DFT results

Within rev-vdW-DF2, monoclinic S (space group P2₁/c, #14) (at 4 gigapascals) (remark: doubtful) is found to have a hole mass (harmonic mean over directions) of 1.136 m_e.
Within DFT-PBEsol, RbKSe (space group P4/nmm) is found to have a hole mass (harmonic mean over directions) of 1.535 m_e, a shear modulus (Hill average) of 7.46 GPa, a Young's modulus (Hill average) of 19.33 GPa, an elastic constant C11 of 27.13 GPa and an elastic constant C12 of 4.92 GPa.
Within MS2, rhombohedral S₂Zr (space group R-3m, #166) is found to have a hole mass (harmonic mean over directions) of 0.958 m_e.
rhombohedral Li₇O₆Ta (space group R3, #146) ((10-10) in-plane biaxial strain of +0.5%) was studied in DFT (LDA) (remark: doubtful: the differences between the cells may be largely numerical noise or rounding), where its hole mass (harmonic mean over directions) equals 1.178 m_e.
Within mTASK, tetragonal N₂NbO₄Sr₂Ta (space group P4cc, #103) (at 5 gigapascals) (remark: doubtful) is found to have a hole mass (harmonic mean over directions) of 0.466 m_e.
rhombohedral Cl₈HfZr₃ (space group R3m, #160) was studied in rVV10, where its hole mass (harmonic mean over directions) equals 0.654 m_e, its shear modulus (Hill average) equals 23.63 GPa, its Young's modulus (Hill average) equals 59.37 GPa, its elastic constant C11 equals 133.3 GPa, its elastic constant C12 equals 25.24 GPa and its elastic constant C13 equals 14.39 GPa.
tetragonal BGaNa₂O₄ (space group I-4, #82) was studied in HSE03, where its hole mass (harmonic mean over directions) equals 2.513 m_e.
Within PBEsol+D3(BJ), cubic FK₃Se (space group Pm-3m, #221) (in the unit cell of K₃TeF) is found to have a hole mass (harmonic mean over directions) of 0.814 m_e, a shear modulus (Hill average) of 14.82 GPa, a Young's modulus (Hill average) of 35.47 GPa, an elastic constant C11 of 47.79 GPa and an elastic constant C12 of 5.31 GPa.